First-principles data

Task: estimate the rigid-ion Morse (force field) result for ordered Sr₀.₅Ca₀.₅O (R3̄m, No. 166).
Answer: bulk modulus 95 GPa

Task: estimate the DFT (PBEsol) result for Sr₂Ga₂Al₂TeS₇ (Cm, No. 8) (-1.2% [100] uniaxial strain).
Answer: energy relative to the unstrained structure 0.539 meV per atom and uniaxial stress σ (positive in tension) -0.605 GPa

Q: What does rVV10 give for HPbSeCl (C2/m, No. 12) (-1.5% biaxial strain parallel to (001))?
A: The frequency of the lowest Γ-point optical mode (negative values denote imaginary frequencies) is 28.82 cm^-1.

Q: What does r2SCAN meta-GGA give for ScCu₈In₃ (R3m, No. 160)?
A: The per-atom electron population of the occupied Sc(3d) states is 1.9, the occupied Sc 3d band center relative to the Fermi level is -2.36 eV, the per-atom electron population of the occupied Cu(3d) states is 9.7, the occupied Cu 3d band center relative to the Fermi level is -3.13 eV, the per-atom electron population of the occupied In(5s) states is 1.2 and the occupied In 5s band center relative to the Fermi level is -6.00 eV.

Q: What does r2SCAN meta-GGA give for ScMn₄Ga₈ (I4/mmm, No. 139)?
A: The average spin moment ms per Mn site including the moments it induces is 2.53 μB.

Task: estimate the r2SCAN meta-GGA result for LiScNpS₄ (Imma, No. 74).
Answer: magnetic moment per atom 0.00 μ_B/atom

Q: What does HSE06 hybrid DFT give for La2SiAt2 (P-3m1)?
A: The computed band gap of the monolayer is 0.64 eV.

Q: What does r2SCAN+rVV10 give for Cs₃BaCe₂S₆ (C2/m, No. 12)?
A: The hull distance is 0.0 meV per atom, the E_coh per atom is 4.68 eV per atom and the calculated density is 4.32 g/cm³.